Simulation summary

[r²SCAN] Sr2CaO3 (space group P-3m1), T/K = 600: phonon frequency below which 50% of the heat is carried = 75 cm⁻¹, phonon frequency below which 90% of the heat is carried = 206 cm⁻¹
[r²SCAN] Li2ZrCl6 (space group P-31m): net magnetization = 0.00 Bohr magnetons per atom
[r²SCAN] Pt2Ag2Au3 (space group C2/m): intensity reflection coefficient at 450 nm = 56 %, intensity reflection coefficient at 550 nm = 60 %, intensity reflection coefficient at 633 nm = 63 %, intensity reflection coefficient at 650 nm = 63 %
[GAM] Ba2SrIrSe6 (space group Fm-3m): E_form = -0.72 eV per atom
[r²SCAN + SOC] lisiguangite (BiCuPtS3) (remark: The undoped crystal's own electrons and holes change the coefficient by 10 μV/K or more up to 10¹⁹ per cm³ at 600 K and up to 10²⁰ at 900 K, and the second set's often at heavier doping and lower temperature too. Those values, of which some even have their sign reversed, hang on the gap, and on giving electrons and holes the same relaxation time. r2SCAN usually makes a gap too narrow): intrinsic Seebeck coefficient along the c axis at 300 K = -456 μV/K, intrinsic Seebeck coefficient along the c axis at 600 K = -234 μV/K, intrinsic Seebeck coefficient along the c axis at 900 K = -149 μV/K
[r²SCAN + SOC] SrPt4P6 (space group C2/c), hole-type charge carriers (remark: The undoped crystal's own electrons and holes change the coefficient by 10 μV/K or more up to 10¹⁸ per cm³ at 600 K and up to 10¹⁹ at 900 K, and the second set's often at heavier doping and lower temperature too. Those values, of which some even have their sign reversed, hang on the gap, and on giving electrons and holes the same relaxation time. r2SCAN usually makes a gap too narrow. HSE06 gives these bands a gap of 0.84 eV): thermopower at 600 K for a doping level of 1e+18 cm⁻³ = 485 μV/K, thermopower at 600 K for a doping level of 1e+19 cm⁻³ = 453 μV/K, thermopower at 600 K for a doping level of 1e+20 cm⁻³ = 260 μV/K, thermopower at 600 K for a doping level of 1e+21 cm⁻³ = 91 μV/K
[r²SCAN] La2Ir3AuAs4 (space group P-4m2), 193Ir Mössbauer spectrum: mean isomer shift δ with respect to metallic iridium = -0.36 mm/s
[r²SCAN+U] MnSnF4 (space group P-1): volume = 14.6 Å³ per atom
[r²SCAN] La2Cu3Si (space group Fmmm): Bader volume averaged over La sites = 22.7 Å3, Bader volume averaged over Cu sites = 19.4 Å3, Bader volume averaged over Si sites = 23.8 Å3
[r²SCAN] MgHfNiIr (space group F-43m): G = 49.2 GPa, tensile modulus = 134 GPa, Poisson's ratio ν = 0.37, mass per unit volume = 12.2 g/cm³, B = 167 GPa, elastic anisotropy (universal index) = 2.6
[r²SCAN+rVV10 with HSE06 band edges] α-V2C (111)/rock-salt MgO (100) (remark: this method failed a lab check: a barrier's change between two metals on one substrate): n-type Schottky barrier = 2.32 eV, p-type Schottky barrier = 4.38 eV
[r²SCAN + SOC] ZrMoO5 (space group C2/c), hole-type charge carriers: thermopower at 600 K for a doping level of 1e+18 cm⁻³ = 726 μV/K, thermopower at 600 K for a doping level of 1e+19 cm⁻³ = 527 μV/K, thermopower at 600 K for a doping level of 1e+20 cm⁻³ = 328 μV/K, thermopower at 600 K for a doping level of 1e+21 cm⁻³ = 118 μV/K
[band alignment in G0W0 (on r²SCAN's bands)] alpha-SrSiO3, (10-1) facet, atoms: as cut: surface G0W0 ionization potential = 9.57 eV, surface electron affinity from one-shot GW = 1.69 eV
[HSE06] SrAg2MnV2O8 (space group C2/c), (001) surface, ending in half a plane of SrO2 over V, O, AgO, O, Mn, O, AgO, O, V, SrO2 and V, from the bulk band edges: surface EA = 2.30 eV
[GW (G0W0 from HSE06)] InGeS3 (space group C2/m): theoretical electronic band gap = 2.05 eV
[r²SCAN] V3IrPt2 (space group P4/mmm): E_form = -0.61 eV per atom
[HSE06 + SOC] La3BO3N2 (space group Pnma), conduction-band electrons: thermopower at 900 K for a doping level of 1e+18 cm⁻³ = -572 μV/K, thermopower at 900 K for a doping level of 1e+19 cm⁻³ = -375 μV/K, thermopower at 900 K for a doping level of 1e+20 cm⁻³ = -186 μV/K
[PBEsol] RbLi2InBr5Cl (space group P1), under 4 GPa pressure: minimum optical phonon frequency ω_min at the Γ point (imaginary modes negative) = 44.44 cm⁻¹, mean high-frequency relative permittivity = 3.473, orientationally averaged refractive index in the long-wavelength limit = 1.864
[r²SCAN+U+rVV10] Bi3Mn4O12(NO3) (space group P312): net magnetization = 0.00 Bohr magnetons per atom
[AM05] CaO2 (space group Immm): theoretical smallest valence-to-conduction band gap at the same k-point = 2.421 eV
[r²SCAN] HfCu4Sn (space group F-43m): D(EF) with spin-orbit interaction = 0.73 per eV per atom
[r²SCAN] PdSe (space group P42/mbc): mass per unit volume = 7.66 g/cm³, signed distance to the hull of all other phases (positive above) = -22 meV atom⁻¹, cohesive energy (E_coh) = 3.70 eV per atom; vs lab value: PdSe (P42/m): density = 7.8 g/cm³
[r²SCAN+U] CuMg(SeO4)2 (space group P21/c): Curie–Weiss temperature = -29 K
[BEEF-vdW] Y4Cu2LiAgC2 (space group I4/mmm): density of states N(E) averaged over approximately EF ± 0.4 eV = 0.739 states/eV per atom, mixing energy relative to Y2CuAgC and Y2CuLiC in the P4/mmm structure = -2.456 meV atom⁻¹
[r²SCAN] KIr2O6 (space group P-31m): magnitude of the spin contribution to the iridium magnetic moment in the presence of SOC = 0.17 Bohr magnetons
[r²SCAN] BaBe(PO4)F (space group Cc): fluorine 2p occupation number per atom = 5.7, occupied F 2p band centre relative to the VBM = -2.81 eV
[r²SCAN+rVV10] Ba3In2As4 (space group C2/c), T/K = 300: phonon frequency below which 50% of the heat is carried = 27 cm⁻¹, phonon frequency below which 90% of the heat is carried = 79 cm⁻¹
[r²SCAN] Y2CoIr3Si4 (space group P-4m2): absorptive part of the interband relative permittivity at 3 eV = 9.6, absorptive part of the interband relative permittivity at 5 eV = 7.4
[r²SCAN] Au7P10I (space group P-31m), T/K = 300: intragrain lattice thermal conductivity along a for a grain size of 100 nm = 1.7 W/(m K), b-axis lattice thermal conductivity of a single 100 nm grain = 1.7 W/(m K), κL along c in a single 100 nm grain = 3.3 W/(m K)
[r²SCAN+rVV10] tetragonal LaOCl (001) deposited on cubic VN (100) (remark: this method missed its lab check): static εzz of the film (z along the normal) = 10.5
[r²SCAN] Sr2MgAg (space group Amm2): energy above the ground-state hull = 53 meV atom⁻¹, cohesive energy (E_coh) = 2.18 eV per atom, mass per unit volume = 3.59 g/cm³
[r²SCAN + SOC] BaAu2SnS4 (space group C2221) (remark: The undoped crystal's own electrons and holes change the coefficient by 10 μV/K or more up to 10¹⁸ per cm³ at 900 K, and the second set's often at heavier doping and lower temperature too. Those values hang on the gap, and on giving electrons and holes the same relaxation time. r2SCAN usually makes a gap too narrow. HSE06 gives these bands a gap of 1.40 eV): thermoelectric power of the undoped crystal parallel to the a axis at 600 K = -461 μV/K, thermoelectric power of the undoped crystal parallel to the a axis at 900 K = -284 μV/K, Sb (undoped, 600 K) = 33 μV/K, Sb (undoped, 900 K) = 67 μV/K, intrinsic Seebeck coefficient along the c axis at 600 K = 80 μV/K, intrinsic Seebeck coefficient along the c axis at 900 K = 80 μV/K